DFT results

DFT-HSE06 predicts that ordered K0.25Rb0.75ClF [Amm2, orthorhombic] has an average nearest-neighbor distance around K (CN = 5) of 2.768 Å.